Calculated properties

Calculations on PbTe3 (P4/mmm) with r2SCAN+rVV10 yield a net magnetic moment of 0.00 μB/formula unit.
Calculations on the Sc-Co-In compound Sc2CoIn (#65) with optB88-vdW yield a net magnetic moment of 0.41 μB/formula unit.
With GGA-PBEsol, we obtain for KBa2Si2Cl (#65) a net magnetic moment of 0.00 μB/formula unit.
Calculations on the Hf-Cr-Ru-Al compound HfCrRuAl (#216) with r2SCAN+SOC yield a net magnetic moment of 3.00 μB/formula unit.
Calculations on kesterite Cu2CdGeS4 with r2SCAN meta-GGA yield a net magnetic moment of 0.00 μB/formula unit.
Calculations on NaAcMg4Zn12N12 (#146) with HSEsol yield a net magnetic moment of 0.00 μB/formula unit.
Calculations on the thallium hafnium tantalum oxide TlHf2TaO8 (#1) with r2SCAN meta-GGA yield a net magnetic moment of 0.00 μB/formula unit.
With HSE06 hybrid DFT, we obtain for the rubidium zinc antimonide Rb2Zn5Sb4 (#63) a net magnetic moment of 0.00 μB/formula unit.